Computed values

When HfAgCsTeSe2 [No. 63] is calculated with r²SCAN+rVV10, the magnetic moment is 0.00 μB per formula unit.

We ran r²SCAN on Pt5Hf [No. 189] and found that its magnetic moment is 0.00 μB per formula unit.

When Ba2NH [No. 164] is calculated with r²SCAN+rVV10, the magnetic moment is 0.00 μB per formula unit.

When RuV2O7 [I-42d] is calculated with r²SCAN+rVV10, the magnetic moment is 0.00 μB per formula unit.

We ran r²SCAN on IrBa2B [No. 64] and found that its magnetic moment is 0.00 μB per formula unit.

When CeLi3As2 [No. 164] is calculated with GGA-PBEsol (remark: other calculations of this phase find no net moment), the magnetic moment is 0.92 μB per formula unit.

When Ga4Mo2Zr3 [No. 193] is calculated with r²SCAN, the magnetic moment is 0.00 μB per formula unit.

When C14H20MnN2S10 [No. 2] is calculated with r²SCAN+D3(BJ) (remark: another spin order may be lower), the magnetic moment is 5.00 μB per formula unit.

We ran r²SCAN on MgWNi14 [P4/mmm] and found that its magnetic moment is 6.65 μB per formula unit.

We ran r²SCAN+rVV10 on In2Se2S [No. 160] and found that its magnetic moment is 0.00 μB per formula unit.

We ran r²SCAN on Zr9Li17N17 [No. 160] and found that its magnetic moment is 0.00 μB per formula unit.

When MnTiH4 [No. 141] is calculated with GGA-PBEsol, the magnetic moment is 0.00 μB per formula unit.

When InCo2Y2 [No. 71] is calculated with r²SCAN, the magnetic moment is 1.99 μB per formula unit.

When Ba2CsPCl2 [No. 194] is calculated with r²SCAN+rVV10, the magnetic moment is 0.00 μB per formula unit.

When Co4RuFeSc2C2 [No. 139] is calculated with SOGGA (remark: another spin order may be lower), the magnetic moment is 2.02 μB per formula unit.

We ran r²SCAN on Mn5As4 [No. 215] and found that its magnetic moment is 12.93 μB per formula unit.

When CrRhGa [P3m1] is calculated with rMGGAC (remark: doubtful), the magnetic moment is 0.23 μB per formula unit.

We ran r²SCAN on WFe2O6 [No. 136] and found that its magnetic moment is 0.00 μB per formula unit.

When CrTiHf2N4 [No. 10] is calculated with GGA-PBEsol (remark: another spin order may be lower), the magnetic moment is 1.06 μB per formula unit.

When Li4Ni3V2Sb3O16 [Cm] is calculated with r²SCAN+U (remark: the magnetic order is undecided), the magnetic moment is 5.00 μB per formula unit.

When PdBe2Br4Cl2 [No. 12] is calculated with optB86b-vdW, the magnetic moment is 0.00 μB per formula unit.

When TaBe2 [P63/mmc] is calculated with r²SCAN, the magnetic moment is 0.1 μB per formula unit.

When AlCuFe [No. 129] is calculated with r²SCAN, the magnetic moment is 2.29 μB per formula unit.

We ran r²SCAN on Ca7Ba3 [No. 12] and found that its magnetic moment is 0.00 μB per formula unit.